DFT results

| crystal | symmetry | theory | interband absorption edge [eV] | solar absorptance α_s (opaque) [%] | visible light transmission (VLT) through a 10 nm film [%] | width of the energy range where the principal components of Re ε differ in sign [eV] | average interband dielectric loss factor ε″ over the 800–2500 nm band |
|---|---|---|---|---|---|---|---|
| ThHf₂N₄ | Cmcm, orthorhombic | r²SCAN | 0.99 | 71 | 63 | 0.00 | 1.1 |
| C₁₀H₈BrS₈ | C2/c, monoclinic | r2SCAN+rVV10 | 0.53 | 85 | 91 | 0.41 | 2.2 |